Simulation summary

Q: What does r2SCAN+rVV10 give for Y6RuTe2 in P-62m?
A: The DOS at E_F with SOC is 0.80 per eV per atom.

Task: estimate the r2SCAN+rVV10 result for La4SnGeTe2 in No. 10.
Answer: DOS at E_F with SOC 0.12 per eV per atom

Task: estimate the r2SCAN result for HfZrTiNi2Pd2As4 in No. 6.
Answer: DOS at E_F with SOC 0.18 per eV per atom

Task: estimate the r2SCAN result for HfTi2Ga in Cmcm.
Answer: DOS at E_F with SOC 0.91 per eV per atom

Task: estimate the r2SCAN result for Y4Ir2Ag in No. 166.
Answer: DOS at E_F with SOC 0.60 per eV per atom

Task: estimate the r2SCAN result for NaTl2Cu2F6 in No. 12.
Answer: DOS at E_F with SOC 0.90 per eV per atom

Task: estimate the r2SCAN result for Ba2PdPt3Sn4 in No. 115.
Answer: DOS at E_F with SOC 0.48 per eV per atom

Task: estimate the r2SCAN result for Y2IrSi2 in No. 127.
Answer: DOS at E_F with SOC 0.49 per eV per atom and E_coh (SOC) 5.78 eV atom⁻¹

Task: estimate the r2SCAN result for La2Pt3Au4 in No. 69.
Answer: DOS at E_F with SOC 0.40 per eV per atom

Q: What does r2SCAN give for FeRh2Pt5 in Fmmm?
A: The DOS at E_F with SOC is 1.03 per eV per atom and the E_coh (SOC) is 5.23 eV atom⁻¹.

Task: estimate the r2SCAN result for MgHfZn11 in No. 12.
Answer: DOS at E_F with SOC 0.23 per eV per atom and E_coh (SOC) 1.91 eV atom⁻¹

Task: estimate the r2SCAN result for Ca2Au4Al5 in No. 69.
Answer: DOS at E_F with SOC 0.26 per eV per atom

Q: What does r2SCAN give for La2Pd4Sn3Ge in No. 115?
A: The DOS at E_F with SOC is 0.55 per eV per atom.

Task: estimate the r2SCAN+rVV10 result for La4PtAsS2 in No. 10.
Answer: DOS at E_F with SOC 0.61 per eV per atom

Task: estimate the r2SCAN+rVV10 result for LaPtTe in No. 12.
Answer: DOS at E_F with SOC 0.04 per eV per atom

Q: What does r2SCAN give for Pd7SbTe2 in I4/mmm?
A: The DOS at E_F with SOC is 0.50 per eV per atom.

Q: What does r2SCAN give for Hf3CAs in No. 63?
A: The DOS at E_F with SOC is 0.37 per eV per atom.

Q: What does r2SCAN give for Y3Rh9Sn3Ge2 in No. 189?
A: The DOS at E_F with SOC is 0.19 per eV per atom.

Task: estimate the r2SCAN result for ScTaFeRu in No. 99.
Answer: DOS at E_F with SOC 0.31 per eV per atom and E_coh (SOC) 5.91 eV atom⁻¹

Q: What does r2SCAN give for Sr5Al2Sn5 in No. 12?
A: The DOS at E_F with SOC is 0.41 per eV per atom.

Task: estimate the r2SCAN result for NaCeAu2P2 in P-3m1.
Answer: DOS at E_F with SOC 0.08 per eV per atom

Q: What does r2SCAN give for Ta2CoNiIr2Zn2 in No. 115?
A: The DOS at E_F with SOC is 0.44 per eV per atom and the E_coh (SOC) is 5.43 eV atom⁻¹.

Task: estimate the r2SCAN result for PaFe2B6 in Immm.
Answer: DOS at E_F with SOC 0.33 per eV per atom

Task: estimate the r2SCAN result for ScNi12Sn3 in P4/mmm.
Answer: DOS at E_F with SOC 0.58 per eV per atom